Computed values

Formula	Space group	Method	Remark	Net moment [μB per formula unit]
OsIn20Bi11Se48	P1, #1	r²SCAN+rVV10	the magnetic order is undecided	0.00
W2TiB4	Immm, #71	r2SCAN meta-GGA	-	0.00